TaMnPt2 (Fmmm); GGA-PBEsol; cell volume V 235.1 Å³; number of formula units Z 4
Bi2Pt8Te (P4/mmm); PET-OMAD-S (machine-learned potential); cell volume V 200.0 Å³; number of formula units Z 1
AlBePt2 (P21); r²SCAN; cell volume V (8 atoms) 106.1 Å³
AlIn3TeSe5 (Pm); r2SCAN+rVV10; cell volume V (10 atoms) 272.8 Å³